Formula & Symmetry & Method & Volume of the unit cell (12 atoms) [Å³] & Volume per atom [Å³] \\
\hline
Br1 H1 Tl1 & No. 71 & r2SCAN+rVV10 & 325.9 & 27.16 \\